When CoPt3 in Pm-3m is calculated with EAM (force field), the conventional cell volume is 55.80 Å³, the number of atoms in the cell is 4 and the volume per atom is 13.95 Å³.
When BaMgPd2Al2 in P-3m1 is calculated with DFT-PBEsol, the conventional cell volume is 130.4 Å³ and the number of formula units Z is 1.
When WAlSi in P3_112 is calculated with DFT-r2SCAN, the conventional cell volume is 127.5 Å³ and the number of formula units Z is 3.
We ran DFT-HSE06 on Pb2MgSbAs in Cmc2_1 and found that its conventional cell volume (20 atoms) is 587.7 Å³.
We ran DFT (LDA) on Ti3W2V in P4/mmm (remark: not the ground state; doubtful) and found that its conventional cell volume (Z = 1) is 88.77 Å³ and its volume per atom is 14.79 Å³.
When Sr6HoSc(BO3)6 in R-3 is calculated with DFT-r2SCAN, the conventional cell volume (hexagonal axes) is 1201 Å³ and the number of atoms in the cell is 96.
We ran PET-MAD-S 1.6 (machine-learned potential) on beta-HgS and found that its conventional cell volume is 209.2 Å³ and its number of atoms in the cell is 8.
We ran r2SCAN+D3(BJ) on AuHS in Aem2 and found that its conventional cell volume (12 atoms) is 214.5 Å³.
We ran r2SCANh on Pb4La4Ti7O24 in P-3 and found that its conventional cell volume is 477.4 Å³, its number of formula units Z is 1 and its volume per atom is 12.24 Å³.
We ran DFT-r2SCAN on Li7SbO6 in P1 and found that its conventional cell volume is 125.7 Å³, its number of formula units Z is 1 and its volume per atom is 8.980 Å³.
We ran r2SCAN+rVV10 on FrPaO3 in Pm-3m and found that its conventional cell volume is 87.75 Å³ and its number of atoms in the cell is 5.
When YGaN2 in P3m1 is calculated with DFT-PBEsol, the conventional cell volume (4 atoms) is 58.46 Å³ and the volume per atom is 14.61 Å³.
When rock-salt ScAs in Fm-3m is calculated with PET-OMAD-S (machine-learned potential), the conventional cell volume is 158.5 Å³ and the number of formula units Z is 4.
When Ta3Nb3Cd3Ag in Amm2 is calculated with DFT-r2SCAN, the conventional cell volume is 375.0 Å³, the number of formula units Z is 2 and the volume per atom is 18.75 Å³.
When FrF4 in P2_1/c is calculated with DFT-r2SCAN, the conventional cell volume (20 atoms) is 431.0 Å³.
When Fe2Co3Al in P2/m is calculated with MACE-MPA-0 (machine-learned potential), the conventional cell volume (Z = 1) is 70.05 Å³.